DFT results

DFT (r2SCAN) run on Nb2VCo9 (P4/mmm, no. 123) finished: E_above_hull = 52 meV/atom, atomisation energy per atom = 5.02 eV per atom, Fermi-level density of states = 0.56 per eV per atom, unrenormalized Sommerfeld coefficient γ0 = 16.0 mJ/(mol K²), theoretical density = 9.19 g/cm^3
DFT (r2SCAN) run on Sc3Ru4Si (P4/mmm, no. 123) finished: E_above_hull = 52 meV/atom, atomisation energy per atom = 5.84 eV per atom, Fermi-level density of states = 0.61 per eV per atom, unrenormalized Sommerfeld coefficient γ0 = 11.44 mJ/(mol K²), theoretical density = 7.73 g/cm^3
DFT (r2SCAN) run on LaNiRhGaSn (P4/nmm, no. 129) finished: E_above_hull = 51 meV/atom, atomisation energy per atom = 4.71 eV per atom, Fermi-level density of states = 0.82 per eV per atom, unrenormalized Sommerfeld coefficient γ0 = 9.65 mJ/(mol K²), theoretical density = 8.19 g/cm^3, E_form (SOC) = -0.689 eV per atom
DFT (r2SCAN) run on alpha-MoB finished: E_above_hull = 0.0 meV/atom, atomisation energy per atom = 6.44 eV per atom, Fermi-level density of states = 0.31 per eV per atom, unrenormalized Sommerfeld coefficient γ0 = 1.46 mJ/(mol K²), theoretical density = 8.61 g/cm^3; vs lab value: density 8.77 g/cm³ (tetragonal, X-ray density); MoB (phase not stated): Sommerfeld coefficient 2.32 mJ/(mol K²)
DFT (r2SCAN) run on HfCu5Zn7 (Imm2) finished: E_above_hull = 20 meV/atom, atomisation energy per atom = 2.92 eV per atom, Fermi-level density of states = 0.42 per eV per atom, unrenormalized Sommerfeld coefficient γ0 = 12.7 mJ/(mol K²), theoretical density = 9.04 g/cm^3, E_form (SOC) = -0.141 eV per atom
r2SCAN+rVV10 run on Y4AgTeSe2 (P2/m, no. 10) finished: E_above_hull = 66 meV/atom, atomisation energy per atom = 5.01 eV per atom, Fermi-level density of states = 0.56 per eV per atom, unrenormalized Sommerfeld coefficient γ0 = 10.64 mJ/(mol K²), theoretical density = 6.08 g/cm^3, E_form (SOC) = -1.452 eV per atom
DFT (r2SCAN) run on Ag5In (Cmmm, no. 65) finished: E_above_hull = 7 meV/atom, atomisation energy per atom = 2.82 eV per atom, Fermi-level density of states = 0.28 per eV per atom, unrenormalized Sommerfeld coefficient γ0 = 3.90 mJ/(mol K²), theoretical density = 10.06 g/cm^3
DFT (r2SCAN) run on Pd2CuAu (P4/mmm, no. 123) finished: E_above_hull = 20 meV/atom, atomisation energy per atom = 3.98 eV per atom, Fermi-level density of states = 0.57 per eV per atom, unrenormalized Sommerfeld coefficient γ0 = 5.40 mJ/(mol K²), theoretical density = 13.28 g/cm^3, E_form (SOC) = -0.105 eV per atom
DFT (r2SCAN) run on MgRhIrAl (F-43m) finished: E_above_hull = 0.0 meV/atom, atomisation energy per atom = 5.30 eV per atom, Fermi-level density of states = 0.24 per eV per atom, unrenormalized Sommerfeld coefficient γ0 = 2.32 mJ/(mol K²), theoretical density = 10.39 g/cm^3, E_form (SOC) = -0.815 eV per atom
DFT (r2SCAN) run on VW4Cr (P4/mmm, no. 123) finished: E_above_hull = 82 meV/atom, atomisation energy per atom = 6.66 eV per atom, Fermi-level density of states = 0.41 per eV per atom, unrenormalized Sommerfeld coefficient γ0 = 5.82 mJ/(mol K²), theoretical density = 15.78 g/cm^3, E_form (SOC) = 0.026 eV per atom
DFT (r2SCAN) run on Y3Mn2Fe7 (R-3m, no. 166) finished: E_above_hull = 82 meV/atom, atomisation energy per atom = 4.24 eV per atom, Fermi-level density of states = 0.40 per eV per atom, unrenormalized Sommerfeld coefficient γ0 = 11.4 mJ/(mol K²), theoretical density = 6.49 g/cm^3
DFT (r2SCAN) run on TaPdPt3 (C2/c, no. 15) finished: E_above_hull = 51 meV/atom, atomisation energy per atom = 6.40 eV per atom, Fermi-level density of states = 0.69 per eV per atom, unrenormalized Sommerfeld coefficient γ0 = 8.10 mJ/(mol K²), theoretical density = 18.75 g/cm^3, E_form (SOC) = -0.573 eV per atom
DFT (r2SCAN) run on La2Ir2In (P4/mbm, no. 127) finished: E_above_hull = 77 meV/atom, atomisation energy per atom = 5.61 eV per atom, Fermi-level density of states = 0.45 per eV per atom, unrenormalized Sommerfeld coefficient γ0 = 5.35 mJ/(mol K²), theoretical density = 10.84 g/cm^3, E_form (SOC) = -0.683 eV per atom
DFT (r2SCAN) run on SrAu2Al2 (I4/mmm) finished: E_above_hull = 88 meV/atom, atomisation energy per atom = 3.78 eV per atom, Fermi-level density of states = 0.47 per eV per atom, unrenormalized Sommerfeld coefficient γ0 = 5.55 mJ/(mol K²), theoretical density = 8.17 g/cm^3, E_form (SOC) = -0.632 eV per atom
DFT (r2SCAN) run on Y2Sc3Cu2 (C2/m, no. 12) finished: E_above_hull = 53 meV/atom, atomisation energy per atom = 4.13 eV per atom, Fermi-level density of states = 0.69 per eV per atom, unrenormalized Sommerfeld coefficient γ0 = 11.34 mJ/(mol K²), theoretical density = 4.55 g/cm^3
DFT (r2SCAN) run on YTiIr2 (Fm-3m, no. 225) finished: E_above_hull = 290 meV/atom, atomisation energy per atom = 6.45 eV per atom, Fermi-level density of states = 0.81 per eV per atom, unrenormalized Sommerfeld coefficient γ0 = 7.60 mJ/(mol K²), theoretical density = 12.44 g/cm^3, E_form (SOC) = -0.666 eV per atom
DFT (r2SCAN) run on CuPdO3 (Cmmm, no. 65) finished: E_above_hull = 0.0 meV/atom, atomisation energy per atom = 3.89 eV per atom, Fermi-level density of states = 0.08 per eV per atom, unrenormalized Sommerfeld coefficient γ0 = 0.95 mJ/(mol K²), theoretical density = 6.84 g/cm^3
DFT (r2SCAN) run on LaPt3Al2 (P6/mmm, no. 191) finished: E_above_hull = 0.0 meV/atom, atomisation energy per atom = 5.88 eV per atom, Fermi-level density of states = 0.31 per eV per atom, unrenormalized Sommerfeld coefficient γ0 = 4.38 mJ/(mol K²), theoretical density = 11.87 g/cm^3, E_form (SOC) = -1.171 eV per atom
DFT (r2SCAN) run on Ca5Ag2Si2 (Cmce, no. 64) finished: E_above_hull = 72 meV/atom, atomisation energy per atom = 3.22 eV per atom, Fermi-level density of states = 0.53 per eV per atom, unrenormalized Sommerfeld coefficient γ0 = 11.25 mJ/(mol K²), theoretical density = 3.28 g/cm^3
DFT (r2SCAN) run on Fe3PdPt6 (P21/m) finished: E_above_hull = 20 meV/atom, atomisation energy per atom = 5.49 eV per atom, Fermi-level density of states = 0.64 per eV per atom, unrenormalized Sommerfeld coefficient γ0 = 15.1 mJ/(mol K²), theoretical density = 16.57 g/cm^3, E_form (SOC) = -0.255 eV per atom
r2SCAN+U run on CuCoIrO6 (P-1) finished: E_above_hull = 120 meV/atom, Fermi-level density of states = 0.45 per eV per atom, unrenormalized Sommerfeld coefficient γ0 = 9.54 mJ/(mol K²), theoretical density = 7.53 g/cm^3, E_form (SOC) = -0.777 eV per atom
DFT (r2SCAN) run on La4FeSn8 (Pmm2, no. 25) finished: E_above_hull = 39 meV/atom, atomisation energy per atom = 4.21 eV per atom, Fermi-level density of states = 0.40 per eV per atom, unrenormalized Sommerfeld coefficient γ0 = 12.3 mJ/(mol K²), theoretical density = 7.01 g/cm^3, E_form (SOC) = -0.635 eV per atom
DFT (r2SCAN) run on Ca2LaAg (P4mm, no. 99) finished: E_above_hull = 55 meV/atom, atomisation energy per atom = 2.86 eV per atom, Fermi-level density of states = 0.83 per eV per atom, unrenormalized Sommerfeld coefficient γ0 = 7.84 mJ/(mol K²), theoretical density = 3.96 g/cm^3
DFT (r2SCAN) run on Sc6Ag5Al (Cmmm, no. 65) finished: E_above_hull = 0.0 meV/atom, atomisation energy per atom = 3.81 eV per atom, Fermi-level density of states = 0.69 per eV per atom, unrenormalized Sommerfeld coefficient γ0 = 19.4 mJ/(mol K²), theoretical density = 5.81 g/cm^3